First-principles data

| formula | space group | functional | cell volume per atom [Å³ per atom] |
|---|---|---|---|
| GaAlPd₅Ca | Cmcm | GGA-PBEsol | 15 |